Computed values

Compound  Symmetry  Theory  Result
trigonal VTaC  P3m1  GGA-PBEsol  unit cell volume 36.51 Å³; number of atoms in the cell 3
tetragonal Co₄Ti₄Ge₇  I4/mmm  r²SCAN  unit cell volume 823.8 Å³; number of formula units Z 4; volume per atom 13.73 Å³